Task: estimate the r²SCAN+rVV10 result for PtGeSe$_{4}$ (space group C2/m) (calculated at 300 K).
Answer: lattice thermal conductivity within one 100 nm grain (a) 1.2 W/(m K), lattice thermal conductivity within one 100 nm grain (b) 13 W/(m K) and lattice thermal conductivity within one 100 nm grain (c) 11 W/(m K)

Task: estimate the PBE0, of the electrons alone, at long wavelengths result for Ba$_{5}$Si$_{8}$O$_{21}$ (space group C2/c).
Answer: birefringence 0.022 and refractive index 1.604

Task: estimate the DFT-LDA result for In$_{4}$GaAsSb$_{4}$ (space group Imm2) (remark: doubtful: it includes the strain energy of another functional's geometry).
Answer: formation energy -0.1 eV/atom

Q: What does HSE06 hybrid DFT give for Li$_{2}$HfZn$_{3}$ (space group P4/mmm)?
A: The density of states within about 0.4 eV of the Fermi level is 0.393 states/eV per atom.